Computed values

formula & theory & remark & frozen-ion A/C of the interface [m²/F] & added EOT (electronic response only) [Å] \\
\hline
I41/amd HfSiO4(101) on Im-3m Ta(110) & r²SCAN+rVV10 & an idealized interface; this method failed its lab check & -0.8 & -0.3 \\
P63mc AlN(11-20) on Im-3m Ta(100) & r²SCAN+rVV10 & an idealized interface; this method failed its lab check & -1.2 & -0.4 \\